Simulation summary

We ran r2SCAN on Ti15Ga5Sn4 in #140 and found that its unit cell volume is 1669 Å³, its number of formula units Z is 4 and its volume per atom is 17.39 Å³.
When cubic strontium titanium oxide in #221 is calculated with LDA, the volume of the conventional unit cell (Z = 1) is 57.59 Å³.
When PrPtAl in #62 is calculated with r2SCAN, the volume of the conventional unit cell is 255.5 Å³, the number of formula units Z is 4 and the volume per atom is 21.29 Å³.
When AuCu3-type LaPd3 is calculated with LDA, the volume of the unit cell is 69.83 Å³ and the number of formula units Z is 1.
When K3AgMg4(AsO4)4·4H2O in P1 is calculated with HSE06, the unit-cell volume (Z = 1) is 476.8 Å³ and the volume per atom is 11.92 Å³.
When CsHoCdTe3 in Cmcm is calculated with PBE, the cell volume V (Z = 4) is 934.8 Å³.
We ran PBEsol on NaBiTe2O8 in #5 and found that its unit cell volume is 321.1 Å³ and its number of atoms in the cell is 24.
We ran r2SCAN+D3(BJ) on Zn3InGaO6 in R3m and found that its unit cell volume (hexagonal axes) is 384.2 Å³ and its number of formula units Z is 3.
When MgZrPd2 in #194 is calculated with LDA, the unit-cell volume (8 atoms) is 136.5 Å³ and the volume per atom is 17.07 Å³.
We ran HSEsol on Y4Fe4InGa in #12 and found that its volume of the conventional unit cell is 386.0 Å³ and its number of formula units Z is 2.
We ran r2SCAN on Ag2CuSbS4 in #31 and found that its unit cell volume (Z = 2) is 358.2 Å³ and its volume per atom is 22.39 Å³.
When CaNi4O8 in R-3m is calculated with r2SCAN+U, the unit cell volume (hexagonal axes, Z = 3) is 464.9 Å³ and the volume per atom is 11.92 Å³.
We ran r2SCAN on zircon-type yttrium(III) phosphate and found that its conventional cell volume is 287.3 Å³, its number of atoms in the cell is 24 and its volume per atom is 11.97 Å³.
We ran r2SCAN on La2YO3TeI in #129 and found that its unit cell volume (Z = 2) is 373.1 Å³.
When Lu2MoO6 in #15 is calculated with r2SCAN, the conventional cell volume is 877.0 Å³ and the number of atoms in the cell is 72.
When Ta4FeCo in #97 is calculated with r2SCAN, the unit cell volume is 184.5 Å³, the number of atoms in the cell is 12 and the volume per atom is 15.38 Å³.
When Y15VSe16S16 in P1 is calculated with r2SCAN, the volume of the unit cell (Z = 1) is 1166 Å³.
When CoFe in #65 is calculated with MACE-MPA-0 (machine-learned potential), the cell volume V (4 atoms) is 46.40 Å³ and the volume per atom is 11.60 Å³.
When AuLiS in #63 is calculated with PET-OMAD-S (machine-learned potential), the conventional cell volume is 227.0 Å³, the number of formula units Z is 4 and the volume per atom is 18.92 Å³.
When Zr2N in #136 is calculated with WC, the volume of the conventional unit cell is 95.28 Å³ and the number of formula units Z is 2.
We ran r2SCAN+rVV10 on CaAu2 in I4/mmm and found that its unit-cell volume (6 atoms) is 125.3 Å³ and its volume per atom is 20.89 Å³.
We ran optB86b-vdW on platinum diantimonide (PtSb2) in #225 and found that its unit cell volume is 288.6 Å³, its number of formula units Z is 4 and its volume per atom is 24.05 Å³.
When YMnCo4 in #186 is calculated with r2SCAN, the unit-cell volume (Z = 2) is 167.9 Å³ and the volume per atom is 13.99 Å³.
When Zn2Hg2STe3 in #160 is calculated with SevenNet-l3i5 (machine-learned potential), the unit-cell volume (hexagonal axes) is 733.1 Å³ and the number of formula units Z is 3.
When K2SrP2O7 in P21/c is calculated with r2SCAN, the volume of the unit cell is 740.2 Å³, the number of atoms in the cell is 48 and the volume per atom is 15.42 Å³.
We ran r2SCAN on YScH in P63/mmc and found that its unit cell volume is 242.8 Å³ and its number of atoms in the cell is 12.
When Li2CoTiO4 in #10 is calculated with r2SCAN+U, the unit cell volume (Z = 1) is 72.96 Å³ and the volume per atom is 9.120 Å³.
When NiMnS2 in #26 is calculated with r2SCAN+rVV10, the conventional cell volume is 148.6 Å³ and the number of formula units Z is 2.
When LuRuZn4 in F-43m is calculated with PBEsol, the volume of the unit cell (Z = 4) is 351.5 Å³.
When wurtzite cadmium(II) telluride in #186 is calculated with r2SCAN, the conventional cell volume (Z = 2) is 141.2 Å³.
We ran LDA on SrCd in #221 and found that its unit cell volume is 59.63 Å³, its number of atoms in the cell is 2 and its volume per atom is 29.82 Å³.
When scandium monoselenide (ScSe) in #194 is calculated with r2SCAN, the cell volume V (Z = 2) is 82.60 Å³ and the volume per atom is 20.65 Å³.